Calculated properties

DFT (PBEsol) gives wurtzite AlP a cell volume of 81.72 Å³ and a number of atoms in the cell of 4. MACE-MPA-0 (machine-learned potential) predicts that MgTiN2 (space group I4_1/amd) has a unit-cell volume of 159.0 Å³ and a number of atoms in the cell of 16. EAM (force field) gives Co6Pt2FeNi (space group Amm2) a conventional cell volume (Z = 2) of 234.4 Å³ and a volume per atom of 11.72 Å³. DFT (r2SCAN) predicts that Ti3V3Sn2 (space group Pmm2) has a unit cell volume of 135.5 Å³ and a number of atoms in the cell of 8. DFT (LDA) gives BaAcScZrO6 (space group C2/m) a volume of the conventional unit cell (Z = 4) of 548.0 Å³. DFT (r2SCAN) predicts that Ra2LaTaO6 (space group R-3) has a unit cell volume (hexagonal axes) of 502.8 Å³ and a number of atoms in the cell of 30. PET-OMat-S (machine-learned potential) predicts that Al3PAs2 (space group I-4m2) has a volume of the unit cell of 271.3 Å³ and a number of formula units Z of 2. DFT (r2SCAN) predicts that Y3N2F3 (space group R-3m) has a volume of the unit cell (hexagonal axes) of 341.0 Å³ and a number of atoms in the cell of 24. hybrid DFT (HSE06) gives Ag2CdSiS3Te (space group Pm) a conventional cell volume of 395.4 Å³ and a number of atoms in the cell of 16. DFT (PBE) gives CsCl-type AgCd a cell volume (2 atoms) of 38.65 Å³. DFT (r2SCAN) gives L10 ZnPt a unit-cell volume (2 atoms) of 28.30 Å³ and a volume per atom of 14.15 Å³. rev-vdW-DF2 predicts that CdI2-type SiS2 has a conventional cell volume (Z = 1) of 54.56 Å³.